formula; space group; case; theory; remark; result; expt.
BaSnS2; Pm; -; r2SCAN+rVV10; -; "effective hole mass parallel to b 0.27 m₀; valence-band hole effective mass at an angle of 6° to a 0.29 m₀; hole mass 6° off the ab-plane normal 1.8 m₀"; -
BaTiO₃/BaHf₀.₂₅Ge₀.₇₅O₃ interface, strained to SrTiO₃ (001); -; -; a dielectric-dependent hybrid+SOC; -; "computed energy gap of BaTiO₃ 3.203 eV; computed energy gap of BaHf₀.₂₅Ge₀.₇₅O₃ 3.822 eV"; -
LiAlP₄O₁₂; Pbcn; -; r²SCAN; -; "shear modulus of elasticity 36.1 GPa; Young's modulus E 87.6 GPa; Poisson's ratio (μ) 0.21; D_calc 2.53 g/cc; bulk modulus B 46.6 GPa; universal anisotropy index A^U 0.91"; density 2.541 g/cm³ (orthorhombic, single crystal, calculated from X-ray cell)
CsRb₂PdF₅; P4/mbm; p-type conduction; r2SCAN+SOC; The holes are so heavy that they may hop rather than move in bands, which the calculation assumes; "max. power factor/τ (T = 300 K) 0.56 ×10¹⁰ W/(m K² s); max. power factor/τ (T = 600 K) 0.57 ×10¹⁰ W/(m K² s); max. power factor/τ (T = 900 K) 0.55 ×10¹⁰ W/(m K² s)"; -
Sc₄P₃Se; Cmmm; -; r²SCAN; -; "electrical resistivity along the a axis at 300 K 15 micro-ohm cm; electrical resistivity along the b axis at 300 K 15 micro-ohm cm; electrical resistivity along the c axis at 300 K 14 micro-ohm cm"; -
amorphous Al₀.₄₆La₀.₃₆Hf₀.₁₈O₁.₅₉; -; -; r2SCAN+rVV10; "a learned potential made the glass; this method failed its lab check; its conductivities tend to be low"; Allen–Feldman κ at 600 K 0.915 W m-1 K-1; -
alpha-quartz SiO₂; P3₂21; (C(Si)–Oᵢ) defect complex; HSE06; "C_Si–O_i(-2) is lower with its parts further apart; shallow levels aren't counted"; minimum stable charge -2 e; -
KLiAg₂I₄; I222; -; r2SCAN+SOC; -; "magnitude of the valence-band spin splitting 0.00 meV; valence-band spin-splitting strength α_v 0.12 eV Å; spin splitting Δ_CB 0.00 meV; spin-splitting parameter α of the conduction band 0.09 eV Å"; -
SrMg2O3; Immm; (100) surface, 8.3 Å film; r2SCAN+D3(BJ)-ATM; -; surface ionization potential (IP) 4.38 eV; -
CaIrSn; P4/nmm; -; r²SCAN; -; worst-axis resistivity scaling figure of merit ρ_0 × λ 28.5 ×10⁻¹⁶ Ω m²; -
Ba₂MgBiAs; Cmc2₁; -; r2SCAN+rVV10; -; "Ba a-axis RMS displacement at 298 K 0.105 Å; r.m.s. amplitude of vibration of barium parallel to the b axis at 298 K 0.120 Å; rms vibrational amplitude of barium in the c direction at 298 K 0.115 Å; Mg a-axis RMS displacement at 298 K 0.108 Å; r.m.s. amplitude of vibration of magnesium parallel to the b axis at 298 K 0.118 Å; rms vibrational amplitude of magnesium in the c direction at 298 K 0.122 Å"; -
RbNi₁₂CuZn₉Sb₂; P4mm; -; r²SCAN; -; cell volume per atom 14.1 Å3/atom; -
Li₃Be₂ZnAs₃; P3m1; -; a fit to the RPA's screening (on r2SCAN's bands); -; inverse screening length 1.22 Å⁻¹; -
413 MAX phase AlTi₄N₃ (0001)/orthorhombic Zn₂SnO₄ (011) [spinel (111)] junction, fit 2; -; -; r2SCAN+rVV10; this method failed a lab check: work of separation; interface separation energy 4.81 J m⁻²; -
La₅RhAu₂N; Cmc2₁; -; r²SCAN; -; "occupation n_5d per La atom 2.0; band center ε_5d − E_F of occupied La states -2.18 eV; occupation n_4f per La atom 0.2; band center ε_4f − E_F of occupied La states -2.31 eV; occupation n_4d per Rh atom 8.3; band center ε_4d − E_F of occupied Rh states -2.87 eV"; -
MoPt₅Cu₄; P4/mmm; -; HSE06; -; computed band gap 0.00 eV; -
amorphous HfAl2O5; -; As on Hf's site, mean over sites; HSE06; "this method missed its lab check; a learned potential made the glass"; "vertical defect level above E_v, charge state +1 to 0 5.19 eV; vertical trap depth below the conduction band edge for q = +1 → 0 0.54 eV; vertical defect level above E_v, charge state 0 to +1 0.84 eV; vertical trap depth below the conduction band edge for q = 0 → +1 4.89 eV; vertical defect level above E_v, charge state 0 to -1 3.87 eV; vertical trap depth below the conduction band edge for q = 0 → -1 1.86 eV"; -
Pd₃Au₂Al; Cmmm; -3% isotropic strain within the (001) plane; r²SCAN; -; cell volume per atom 15.4 Å3/atom; -
Na₃Cr₂TiSe₆; C2/m; -; r²SCAN; -; "nearest-neighbour bond length d(Cr–Se) 2.57 Å; nearest-neighbour bond length d(Ti–Se) 2.63 Å; nearest-neighbour bond length d(Na–Se) 2.93 Å"; -
KMgIrCl₆; P312; -; PBEsol; -; "D_calc 3.289 g/cc; mean nearest-neighbour (NN) spacing 2.444 Å; unit-cell parameter a 6.246 Å; cell parameter along the c axis 6.998 Å; ⟨d_NN⟩ (K site, 6-fold coordination) 3.118 Å"; -
V₃Fe; Pm3̄n; -1.5% isotropic strain within the (001) plane; r²SCAN; -; minimum optical phonon frequency ω_min at the Γ point (imaginary modes negative) 183.6 cm⁻¹; -
Sb₂Te₃; R3̄m; -; vdW-DF3-opt2; -; ΔH_f -0.11 eV per atom; Sb2Te3 (rhombohedral, R-3m): formation enthalpy -56.5 kJ/mol (298 K)
Zr₂RuRh; P4/mmm; -; r²SCAN; -; average interband dielectric loss factor ε″ over the 800–2500 nm band 32; -
Cs2KZrF6; R-3; -; r2SCAN shifted to the HSE06 gap; -; "computed blueshift of the absorption onset from the bandgap 0.17 eV; α_dir(589 nm) 0.83 per μm; η_max of an ideal 0.5 μm thick solar cell (direct transitions only) 14.7 %"; -
La₂Si₂O₇; P1; -; r²SCAN; signs depend on the cell's orientation; "SHG tensor component d16 -0.18 pm/V; SHG tensor component d32 0.16 pm/V; SHG tensor component d13 -0.02 pm/V; SHG tensor component d14 0.00 pm/V"; -
CoIn₂; Fddd; (111) facet, spin-restricted; PBEsol; -; work function 4.19 eV; -
Ba₂MnTeO₆; Fm3̄m; under biaxial strain of +1.5% in the (001) plane, other dimensions fixed; HSE06; not the ground state; minimum optical phonon frequency ω_min at the Γ point (imaginary modes negative) 87.02 cm⁻¹; -
K₃SiF₇; P4/mbm; -; r²SCAN; -; "nearest-neighbour bond length d(Si–F) 1.69 Å; nearest-neighbour bond length d(K–F) 2.64 Å"; -
Sc₄SbS₃; P6₃/mmc; -; r²SCAN; -; DOS(E_F) 0.55 per eV per atom; -
Pt₅CuZn₆; P2/m; -; r²SCAN; -; computed band gap 0.00 eV; -
DyTaN₂; P6₃/mmc; (101̄2) facet; r²SCAN; -; work function 3.47 eV; -
LiSr₂PaS₅; Cmc2₁; -; r2SCAN+rVV10; -; "occupation n_6d per Pa atom 2.8; occupation n_5f per Pa atom 1.7; mean energy of the filled protactinium 5f states measured from the valence band edge -1.43 eV; occupation n_3p per S atom 4.9; mean energy of the filled sulfur 3p states measured from the valence band edge -1.71 eV"; -